Computed values

Calculations on Cu3Ga2Sb3 [P3, trigonal] with r2SCAN+rVV10 yield a unit-cell volume (Z = 1) of 185.9 Å³.
Calculations on Sr3Ni2Cu4P6 [Immm, orthorhombic] with r2SCAN+rVV10 yield a conventional cell volume of 495.9 Å³ and a number of formula units Z of 2.
Calculations on Cs3PdF5 [P4/mbm, tetragonal] with MACE-MPA-0 (machine-learned potential) yield a volume of the unit cell (18 atoms) of 444.6 Å³.
With PET-OMAD-S (machine-learned potential), we obtain for GePb2Te3 [P-3m1, trigonal] a volume of the unit cell (6 atoms) of 184.4 Å³.